{"compound": "PdV2S4", "space_group": "I-4m2", "method": "r2SCAN meta-GGA", "cell volume (28 atoms) [Å³]": 478.2}
{"compound": "Mg6IrGe2H6", "space_group": "P-3m1", "method": "r2SCAN meta-GGA", "cell volume V (Z = 1) [Å³]": 202.9}
{"compound": "Zn3Se2S", "space_group": "Cmc2_1", "method": "DFT (PBEsol)", "unit cell volume (24 atoms) [Å³]": 512.1}
{"compound": "Al4NP2Bi", "space_group": "P-4m2", "method": "r2SCAN meta-GGA", "conventional cell volume [Å³]": 156.1, "number of atoms in the cell": 8, "volume per atom [Å³]": 19.51}
{"compound": "SnIrO4", "space_group": "Cmmm", "method": "r2SCAN meta-GGA", "conventional cell volume [Å³]": 137.6, "number of formula units Z": 2}
{"compound": "MoRu", "space_group": "P4/mmm", "method": "r²SCAN+rVV10", "cell volume [Å³]": 29.07, "number of atoms in the cell": 2}
{"compound": "BaCoGaN2", "space_group": "C2/c", "method": "r2SCAN meta-GGA", "cell volume V (Z = 4) [Å³]": 318.6}
{"compound": "SnPb4Si", "space_group": "P3m1", "method": "DFT (PBE)", "volume of the conventional unit cell [Å³]": 459.3, "number of formula units Z": 2, "volume per atom [Å³]": 38.27}